[DFT-PBEsol] O4SiSn in Cmmm, no. 65: unit cell volume = 119.4 Å³, number of formula units Z = 2, volume per atom = 9.953 Å³
[r2SCAN+rVV10] CsPt in P63/mmc, no. 194: conventional cell volume = 142.4 Å³, number of atoms in the cell = 4